{"compound": "In3Pd2", "space_group": "P-3m1, trigonal", "system": "-1% [11-20] uniaxial strain", "method": "PET-OMat-S (machine-learned potential)", "remark": "without LO-TO splitting", "ω_max(Γ) [1/cm]": 168}
{"compound": "MgMoRh2", "space_group": "P4/mmm", "method": "r²SCAN", "formation energy per atom [eV per atom]": -0.33}
{"compound": "Y8Si3SeS4", "space_group": "R-3m, rhombohedral", "method": "r²SCAN", "interband ε_2 at 3 eV": 7.6, "interband ε_2 at 5 eV": 6.2}
{"compound": "FeAg2O4", "space_group": "Fddd, orthorhombic", "method": "r2SCAN+U", "bulk modulus B_0 [GPa]": 88}
{"compound": "USi3", "space_group": "Pm-3m, cubic", "method": "r²SCAN", "U–Si nearest-neighbor distance [Å]": 2.85}
{"compound": "Bi3Rh4MgSr2", "space_group": "P-4m2, tetragonal", "method": "r²SCAN", "interband ε_2 at 0.5 eV": 56, "interband ε_2 at 0.75 eV": 35, "interband ε_2 at 1 eV": 30, "interband ε_2 at 1.25 eV": 21, "interband ε_2 at 1.5 eV": 17, "interband ε_2 at 2 eV": 16}
{"compound": "TiCu2O4", "space_group": "Imma, orthorhombic", "method": "r2SCAN+U with the gap of HSE06, with independent particles", "film k at 193 nm": 0.89, "film n at 193 nm": 1.99}
{"compound": "AgZr2C", "space_group": "Cmcm, orthorhombic", "method": "r²SCAN", "DOS at E_F [per eV per atom]": 0.66}
{"compound": "LiSrRhF6", "space_group": "P312", "method": "AFQMC on cohesion (against r2SCAN)", "auxiliary-field quantum Monte Carlo correction to the cohesive energy [eV per atom]": -0.05}
{"compound": "Bi2C3O9", "space_group": "I2_13, cubic", "system": "hole carriers", "method": "HSE06 with spin–orbit coupling", "maximum PF/τ at 300 K [×10¹⁰ W/(m K² s)]": 11, "maximum PF/τ at 600 K [×10¹⁰ W/(m K² s)]": 24, "maximum PF/τ at 900 K [×10¹⁰ W/(m K² s)]": 33}
{"compound": "LiAsF6·3H2O", "space_group": "P6_3mc, hexagonal", "method": "r2SCAN+rVV10 and r2SCAN", "Froehlich coupling parameter of the electron polaron": 5.19, "polaron binding energy E_pol (electron) [meV]": 324, "electron polaron mass [m_0]": 4.1, "Fröhlich polaron coupling constant for holes": 16.5, "average ħω_LO [meV]": 58}
{"compound": "Sn3P2Se6", "space_group": "P-3, trigonal", "method": "r2SCAN+rVV10", "remark": "has imaginary modes; without LO-TO splitting", "ω_max(Γ) [1/cm]": 368}
{"compound": "ZnNaPOS3", "space_group": "P1, triclinic", "method": "r2SCAN shifted to the HSE06 gap", "zero-frequency electronic refractive index": 2.01, "high-frequency dielectric constant": 4.04, "refractive index at 589 nm": 2.07, "long-wavelength birefringence": 0.197, "Δn(589 nm)": 0.224, "reciprocal dispersive power": 25}
{"compound": "GaAu3Pd6", "space_group": "P2_1/m, monoclinic", "method": "r²SCAN", "Pd–Ga nearest-neighbor distance [Å]": 2.51, "shortest Pd–Pd distance [Å]": 2.71, "Pd–Au nearest-neighbor distance [Å]": 2.74}
{"compound": "In4Zr3Sc", "space_group": "P4/mmm, tetragonal", "method": "r²SCAN", "normalized volume derivative of the magnetic moment, (V/M)(dM/dV)": 1.04, "incompressibility K [GPa]": 92.7}
{"compound": "In3Se2S", "space_group": "P3m1", "system": "at 3 GPa", "method": "rev-vdW-DF2", "mean atomic volume [Å³/atom]": 26.4}
{"compound": "YbRbSe2", "space_group": "R-3m, rhombohedral", "system": "+1% isotropic strain within the (0001) plane", "method": "HSE06", "remark": "doubtful: two programs disagree under PBEsol", "mean atomic volume [Å³/atom]": 30.0}
{"compound": "Y5GeAs4", "space_group": "I4/m, tetragonal", "method": "r²SCAN", "formation energy per atom [eV per atom]": -1.59}
{"compound": "In2AlAs3", "space_group": "I-4m2", "system": "Al on In's site, in the growth that favours it most", "method": "r2SCAN+rVV10 with HSE06 band edges", "defect formation energy E^f for a mid-gap Fermi level [eV]": 0.06}
{"compound": "xenon(111) with a hexagonal copper aluminum oxide (10-10) overlayer", "method": "r2SCAN+rVV10 with HSE06 band edges", "ΔE_v (film relative to the substrate) [eV]": 2.09, "ΔE_c (film relative to the substrate) [eV]": -1.38}
{"compound": "MgSc2MoO6", "space_group": "P1", "method": "r2SCAN+U", "modulus of rigidity [GPa]": 79.6, "Young's modulus (Y) [GPa]": 207, "ν": 0.30, "density ρ [g cm⁻³]": 4.49, "incompressibility K [GPa]": 173, "Ranganathan–Ostoja-Starzewski anisotropy index": 0.12}
{"compound": "SnSrSe2", "space_group": "Cm, monoclinic", "method": "r²SCAN", "mean atomic volume [Å³/atom]": 30.0}
{"compound": "Ba2Si", "space_group": "P-62m, hexagonal", "method": "r²SCAN", "mean Bader charge on barium atoms [e]": 1.07, "mean Bader charge on silicon atoms [e]": -2.14}
{"compound": "Al2SrTe4(100) surface", "space_group": "P4/nbm, tetragonal", "system": "12.3 Å thin film", "method": "HSE06", "surface electron affinity (EA) [eV]": 3.51}
{"compound": "AlSr2AsO6", "space_group": "Fm-3m, cubic", "method": "AM05", "⟨ε_∞⟩": 4.123, "n_avg (long-wavelength limit, mean over directions)": 2.030, "birefringence (n_e − n_o)": 0.000}
{"compound": "Ir4Co5", "space_group": "I4/mmm, tetragonal", "method": "r²SCAN", "density of states at the Fermi energy including spin-orbit interaction [per eV per atom]": 1.09, "atomization energy per atom with SOC [eV per atom]": 5.35}
{"compound": "PaBN", "space_group": "Cmcm, orthorhombic", "system": "dilute Cu impurity", "method": "r²SCAN", "E_sol(Cu) [eV]": 1.70, "copper solution energy E_sol at saturation [eV]": 1.70, "change in supercell volume due to one Cu atom [Å^3]": 8.7, "enthalpy of solution at saturation relative to that from the pure element [eV]": 0.00}
{"compound": "barium peroxide (001) covered by cesium tellurium bromide (100)", "method": "r2SCAN+rVV10", "interfacial work of separation [J m⁻²]": 0.192, "d_min (film–substrate) [Å]": 3.15, "interface dipole Δ [eV]": 0.0130}
{"compound": "Ni3PdCo", "space_group": "R3m, rhombohedral", "method": "EAM (force field)", "remark": "without LO-TO splitting", "ω_max(Γ) [1/cm]": 296}
{"compound": "RbTl2CrBr6", "space_group": "R-3", "method": "r2SCAN+U+rVV10", "Cr–Br nearest-neighbor distance [Å]": 2.52, "Rb–Br nearest-neighbor distance [Å]": 3.30, "Tl–Br nearest-neighbor distance [Å]": 3.30}
{"compound": "Ga2In2Ba3", "space_group": "Immm, orthorhombic", "method": "r²SCAN", "principal component of the electric field gradient at the indium site [×10²¹ V/m²]": 9.56, "In-site field-gradient asymmetry parameter": 0.29, "unsigned quadrupole coupling constant (QCC) of In [MHz]": 178, "In NQR frequency ν_NQR (highest line) [MHz]": 29.5, "principal component of the electric field gradient at the gallium site [×10²¹ V/m²]": 4.99, "Ga-site field-gradient asymmetry parameter": 0.53}
{"compound": "UOCl2", "space_group": "Pbam, orthorhombic", "method": "r2SCAN+U", "formation energy per atom [eV per atom]": -2.74, "measured": "formation enthalpy = -1066.9 kJ/mol (298 K)"}